DFT results

At the HSE06 level, the (010) surface of VMoO$_5$ (vanadium molybdenum oxide) (No. 8) (film thickness 7.4 Å) shows a theoretical E$_{gap}$ of 0.54 eV. In the lab, bulk VMoO5 (P4/n) shows an optical gap of 0.9 eV (direct allowed plot, lower of two edges, photoacoustic spectroscopy).
According to r²SCAN, Y$_8$CuSe$_7$ (yttrium copper selenide) (No. 225) has a volume per atom of 24.1 Å3/atom.
At the PBEsol level, ordered Hf$_{0.5}$Ti$_{1.5}$CN (No. 166) shows a C$_{33}$ of 513.5 GPa, a C$_{44}$ of 208.1 GPa, a ν$_{VRH}$ of 0.210, a longitudinal wave speed c$_L$ in a polycrystal of 8.383 km/s, an aggregate shear-wave velocity V$_S$ of 5.080 km/s and a Debye temperature from elastic wave velocities of 771.1 K.
At the r²SCAN level, Dy5Mg24 (I-43m) shows a L* (CIELAB colour) of 87, a CIELAB a* of 5, a b* value of 1 and a CIELAB chroma C* of 5.
At the r²SCAN+rVV10 level, the 119Sn Mössbauer parameters of Li$_2$Sn$_5$Cl$_{12}$ (lithium tin chloride) (No. 12) shows an average isomer shift relative to CaSnO$_3$ or SnO$_2$ of 4.20 mm/s.
According to r²SCAN+rVV10 with HSE06 band edges, the RuO$_2$(110)/1L WS$_2$ contact (remark: this method failed a lab check: a barrier's change between two contacts, against spectra) has a Schottky barrier to the conduction band of 1.49 eV and a Schottky barrier to the valence band of 0.572 eV.
At the r²SCAN+rVV10 level, Ga4BiAs3 (Amm2) shows a 450 nm reflectance of 41 %, a 550 nm reflectance of 41 %, a 633 nm reflectance of 42 % and a 650 nm reflectance of 42 %.
According to PET-MAD-S 1.6 (machine-learned potential), SnSi5As8 (Pm) has a volume per atom of 24.2 Å3/atom.